{"compound": "HfVNiRh5", "space_group": "P4/mmm", "system": "element: Ni", "method": "r2SCAN meta-GGA", "mean screening shift of Ni 2p3/2 [eV]": -0.49}
{"compound": "La2NiAuSn2", "space_group": "P3m1", "system": "element: Ni", "method": "r2SCAN meta-GGA", "mean screening shift of Ni 2p3/2 [eV]": -0.25}